Computed values

crystal; space group; system; functional; remark; result
Ca5(O2)(PO4)3; P63/m; -; r2SCAN; -; volume 12.1 Å^3/atom
Sc3RuB7; No. 63; -; r2SCAN; -; density of states at the Fermi level 0.28 per eV per atom
ScSb3Se4TeS; No. 6; under 3 GPa; HSE06+D3; -; "a 6.887 angstrom; lattice parameter b 3.914 angstrom; c 9.617 angstrom; crystal density 5.850 g cm⁻³; average distance from each atom to its closest neighbor 2.668 angstrom; minimum first-shell coordination distance d_min of Sc 2.691 angstrom"
C6H7N3O2; No. 14; -; r2SCAN+rVV10; -; "H–N nearest-neighbor distance 1.01 angstrom; C–H nearest-neighbor distance 1.08 angstrom; O–N nearest-neighbor distance 1.24 angstrom; C–N nearest-neighbor distance 1.35 angstrom"
HfC deposited on Ga2AsP(001); -; -; r2SCAN; -; γ_int 0.73 J m-2
RbCuUS4; No. 2; -; r2SCAN shifted to the HSE06 gap; -; "RI at 589 nm (vibration direction 32° from b) 2.71; index of refraction at 589 nm for light polarized 15° from the c-axis 3.46; refractive index at 589 nm for light polarized at 9° to a 3.63"
CaRuSb; P4/nmm; -; r2SCAN; -; "450 nm reflectance 49 %; 550 nm reflectance 41 %; 633 nm reflectance 37 %; 650 nm reflectance 39 %"
Ca2Ni4InAs3; No. 115; -; r2SCAN; -; density of states at the Fermi level 0.61 per eV per atom
Au3GeSb; No. 12; recoil-free γ-ray resonance absorption by antimony-121; r2SCAN; -; "isomer shift at Sb nuclei (InSb standard) -1.71 mm/s; quadrupole coupling eQV_zz at the Sb site -3.89 mm/s; electric field gradient Vzz at Sb 8.88 ×10²¹ V/m²; quadrupole asymmetry parameter for antimony 0.90"
Pd3In2; No. 194; -; r2SCAN; -; "Bader volume averaged over Pd sites 18.1 Å3; Bader volume averaged over In sites 19.4 Å3"
Co2AlGe2; P-3m1; -1% biaxial strain in the (0001) plane; PET-OMat-S (machine-learned potential); -; softest optical mode frequency at q = 0 (negative if unstable) 144.9 1/cm
In4GaSb5; R-3m; -; PET-OMat-S (machine-learned potential); -; volume 28.0 Å^3/atom
MoMnNi2P4; No. 25; -; r2SCAN; -; "ħω_p 2.28 eV; RMS Fermi velocity 3.02 ×10⁵ m/s; electrical resistivity times electron MFP 30.2 ×10⁻¹⁶ Ω m²; min. plasma freq. 1.94 eV; ωp,max 2.79 eV; ρ × λ (best axis) 20.2 ×10⁻¹⁶ Ω m²"
beta′-Ni2TiAl; -; -; r2SCAN; -; electron-phonon resistivity at 300 K 42.0 μΩ-cm
β-trisilicon tetranitride; No. 176; pair made of titanium replacing silicon and phosphorus replacing silicon; PBE0; "some electrons of P_Si–Ti_Si(-5) may be the host's own; P_Si–Ti_Si(-5) may not be converged; some electrons of P_Si(-3) may be the host's own"; pairing energy for P_Si (q = -3) + Ti_Si (q = -2) ⇌ (P_Si–Ti_Si) (q = -5) (positive if bound) -1.15 eV
La3CoGa3Sn2; No. 189; -; r2SCAN; -; density of states at the Fermi level with spin-orbit coupling 0.41 per eV per atom
YbNiIn4; Cmcm; -; r2SCAN; -; "unscreened Drude plasma frequency ħω_p 4.47 eV; minimum unscreened plasma energy over polarizations 3.50 eV; first (lowest) plasmon energy 12.07 eV; −Re(ε)/Im(ε) at a wavelength of 633 nm 0.34; solar absorptance αs (opaque) 33 %; visible light transmission (VLT) through a 10 nm film 18 %"
Y2NBi; P4/nmm; -; PBEsol; -; E_form -1.40 eV per atom
Mg15Si; No. 187; neutral nitrogen in an interstitial position, 48-atom host supercell, Si-rich regime; revTPSS; doubtful: it includes the strain energy of another functional's geometry; defect formation enthalpy ΔHf -1.40 eV
V3Ir4Al8; No. 221; -; r2SCAN; -; incompressibility 178 GPa
MgAl2SiN4; No. 31; -; G0W0@r2SCAN; -; "computed smallest direct gap from G0W0 with spin-orbit coupling 6.58 eV; smallest vertical gap minus band gap by single-shot GW including spin-orbit effects 0.16 eV"
AgAuSb4; No. 14; -; r2SCAN+rVV10; -; "real dielectric function ε1(633 nm) -9.6; optical dielectric constant (imaginary part, 633 nm) 31"
Al3BN4; No. 8; -; HSE06; -; net magnetic moment μ 0.00 μ_B/atom
Ag7In4Ga; No. 12; -; r2SCAN; -; "400–700 nm absorption cross section per volume of a sphere in water in the small-particle limit 11 μm²/μm³; 700–1350 nm absorption cross section per volume of a sphere in water in the small-particle limit 2.6 μm²/μm³"